Simulation summary

With r²SCAN, we obtain for hexagonal Laves phase VBe2 a real part of the dielectric function at 633 nm of -2.4 and an Im(ε) at 633 nm of 26. With r²SCAN, we obtain for Sr2Zn2Si (C2/m) a ΔEf of -0.36 eV/atom. Calculations on ordered Hf0.25Ti0.75O2 (P-1) (at a temperature of 600 K) with r²SCAN yield a third-order anharmonic force in classically sampled thermal configurations as a percent of the harmonic force of 17, a 100 × τ_4ph⁻¹/τ_total⁻¹ for heat-carrying modes of 14 and a coherence contribution to lattice thermal conductivity in percent of 47. Calculations on Rb2NaSrCl5 (Cmc21) with r2SCAN+rVV10 yield a calculated smallest direct gap of 5.46 eV. Calculations on YCuAs2 (P4/nmm) with r²SCAN yield an Y 4d orbital occupancy per atom of 2.1, a Cu 3d orbital occupancy per atom of 9.7, a barycentre of the filled part of the Cu 3d band referenced to the Fermi energy of -3.02 eV, an As 4s orbital occupancy per atom of 1.6, a barycentre of the filled part of the As 4s band referenced to the Fermi energy of -11.09 eV and an As 4p orbital occupancy per atom of 3.7. Calculations on ordered Ta1.5Nb0.5S3 (P6322) with r²SCAN yield a maximum on-site magnetic moment of 1.13 μB, a μ_0M_s of 0.00 T and an energy gain of the FM state over the most stable alternative spin configuration of -18 meV per magnetic atom. Calculations on Pt3AgZn6 (P21/m) with r²SCAN yield a density of states at the Fermi level with spin-orbit coupling of 0.29 per eV per atom. With r²SCAN, we obtain for Zr2NiZn (P4/mmm) an average interband dielectric loss factor ε″ over the 800–2500 nm band of 40.